| Compound | Space group | Functional | Average electron effective mass [m0] |
|---|---|---|---|
| hexagonal lanthanum scandium aluminum oxide (La2ScAlO6) | P-6m2 | PBEsol | 0.57 |